Calculated properties

crystal & symmetry & case & theory & isochoric heat capacity at 298 K from r2SCAN harmonic lattice dynamics [J/(mol K)] \\
\hline
B4FeMnNi2 & Pm & - & r²SCAN, harmonic, at constant volume & 144.8 \\
Sr3Ta6Si4O26 & P-62m & - & r²SCAN, harmonic, at constant volume & 702 \\
Na3In2Hf4N8F & P-3m1 & - & r²SCAN, harmonic, at constant volume & 362 \\
La2GdO3 & Immm & - & r²SCAN, harmonic, at constant volume & 135.0 \\
HgMg2Se5Zn2 & I-4m2 & element: Hg & r²SCAN, harmonic, at constant volume & 235 \\
TiAl2Ge & I4/mmm & - & r²SCAN, harmonic, at constant volume & 89.2 \\
CaBeGe & P-6m2 & - & r²SCAN, harmonic, at constant volume & 64.8 \\
BaSnAs2 & I4/mcm & - & r²SCAN, harmonic, at constant volume & 96.4 \\